Within HSE06+BSE, MgLiVO4 [Cmcm] (at 2.5 GPa) is found to have a binding energy of the lowest direct exciton of 2.026 eV, an energy of the lowest bright exciton of 3.502 eV and a refractive index at 589 nm with excitons of 1.981.

Na3InCl6 [R3] (pressurized to 4 GPa) was studied in HSE06+BSE, where its binding energy of the lowest direct exciton equals 1.338 eV, its energy of the lowest bright exciton equals 4.355 eV and its refractive index at 589 nm with excitons equals 1.872.

Within HSE06+BSE, BiNO2F6 [Cmmm] (at 1.5 GPa) is found to have a binding energy of the lowest direct exciton of 3.062 eV and an energy of the lowest bright exciton of 2.895 eV.

AlGa2SbO7 [Cm] was studied in HSE06+BSE, where its binding energy of the lowest direct exciton equals 0.669 eV, its energy of the lowest bright exciton equals 3.107 eV and its refractive index at 589 nm with excitons equals 2.002.

silver tantalate [C2/m] was studied in HSE06+BSE, where its binding energy of the lowest direct exciton equals 0.591 eV and its refractive index at 589 nm with excitons equals 2.255.

InAl2B2N5 [Imm2] was studied in HSE06+BSE, where its binding energy of the lowest direct exciton equals 0.420 eV, its energy of the lowest bright exciton equals 2.967 eV and its refractive index at 589 nm with excitons equals 2.341.

KNa2YCl6 [R3] was studied in HSE06+BSE, where its binding energy of the lowest direct exciton equals 2.158 eV, its energy of the lowest bright exciton equals 4.978 eV and its refractive index at 589 nm with excitons equals 1.753.

Within HSE06+BSE, H [I4/mmm] (at 1 GPa) is found to have a binding energy of the lowest direct exciton of 2.902 eV, an energy of the lowest bright exciton of 7.819 eV and a refractive index at 589 nm with excitons of 1.480. In experiments on H2 (solid, P63/mmc) at ambient pressure, the refractive index is 1.13 (at 514 nm, 4.4 K, parahydrogen).

Within HSE06+BSE, Ra2YSbO6 [Fm-3m] is found to have a binding energy of the lowest direct exciton of 0.667 eV and a refractive index at 589 nm with excitons of 2.057.

Within HSE06+BSE, Li5HF4 [R-3m] (+3% biaxial strain parallel to (0001), zero out-of-plane strain) is found to have a binding energy of the lowest direct exciton of 1.817 eV, an energy of the lowest bright exciton of 5.060 eV and a refractive index at 589 nm with excitons of 1.597.

Within HSE06+BSE, double perovskite Ba2ScNbO6 [Fm-3m] is found to have a binding energy of the lowest direct exciton of 0.514 eV and a refractive index at 589 nm with excitons of 2.324.

Within HSE06+BSE, SrZnF4 [Cmcm] is found to have a binding energy of the lowest direct exciton of 1.589 eV, an energy of the lowest bright exciton of 4.878 eV and a refractive index at 589 nm with excitons of 1.491. When SrZnF4 (I41/a) is measured, the refractive index is 1.455 (at 589 nm).